formula & case & method & remark & total spin moment m_s of the cell [μB] & maximum atom-resolved spin moment [μB] \\
\hline
dugganite-type Pb3Zn3V2TeO14 & Al replacing Pb, 1/6 substitution & r²SCAN+rVV10 & - & 1 & 0.152 \\
cubic pyrochlore calcium pyrotantalate & Cu replacing Ta, 1/8 substitution & r²SCAN+D3(BJ) & doubtful: the moment doesn't fit the electron count, so bands are partly filled on this k-mesh & 0.667 & 0.224 \\